Calculated properties

When UAsTe [P4/nmm] is calculated with r²SCAN+rVV10, the shear modulus is 42.7 GPa, the Young modulus is 107 GPa, the Poisson's ratio (μ) is 0.26, the mass density is 9.46 g cm⁻³, the bulk modulus is 73.6 GPa and the universal elastic anisotropy index is 0.41. Experiment gives UAsTe (UGeTe type, I4/mmm) a density of 9.836 g/cm³ (X-ray diffraction).
We ran PBEsol on CaOsFeP2 [I-4m2] and found that its electronic DOS in a window of about ±0.2 eV centered on the Fermi energy is 0.407 states/eV per atom, its arithmetic mean of the Voigt and Reuss shear moduli is 92.03 GPa, its polycrystalline Young's modulus (Hill) is 221.3 GPa, its elastic constant C11 is 303.1 GPa, its elastic constant C12 is 110.3 GPa and its elastic constant C13 is 60.16 GPa.
We ran r2SCAN on TiVMn2 [P4/mmm] and found that its wavelength at the reflectance minimum is 480 nm and its dip reflectance is 47 %.
When MnIn2Se2S2 [R3m] is calculated with r²SCAN+rVV10, the bulk modulus B0 is 52 GPa.
We ran r2SCAN on Ag6Au5Zn [Immm] and found that its free-carrier plasma energy without interband screening is 7.97 eV, its lowest principal unscreened plasma frequency is 7.64 eV, its LSPR quality factor −ε′/ε″ (λ = 633 nm) is 5.6, its solar absorptance at zero transmittance is 15 %, its visible transmittance T_vis at a film thickness of 10 nm is 55 % and its hyperbolic bandwidth is 0.00 eV.
When Ba3Pt2In9 [Immm] is calculated with r2SCAN, the Re(ε) at 633 nm is -3.3 and the imaginary dielectric function ε2(633 nm) is 20.
When Hg2In2ClF [Pmc2_1] is calculated with r²SCAN+rVV10, the imaginary dielectric function ε2 (interband only) at 3 eV is 13 and the imaginary dielectric function ε2 (interband only) at 5 eV is 4.5.
We ran HSE06 on H on N's site in amorphous Si4O5N2 (mean over sites) (remark: this method failed its lab check in oxides; a learned potential made the glass; HSE06 spreads holes too much in silica) and found that its (+2/+1) defect level above the top of the valence band is 2.11 eV, its (+2/+1) defect level below the bottom of the conduction band is 3.35 eV, its (+1/0) defect level above the top of the valence band is 1.63 eV, its (+1/0) defect level below the bottom of the conduction band is 3.83 eV, its (+2/0) defect level above the top of the valence band is 1.87 eV and its (+2/0) defect level below the bottom of the conduction band is 3.59 eV.